DFT results

ReSSe [No. 187] | PBE+D3(BJ) | cell volume (6 atoms) 107.3 Å³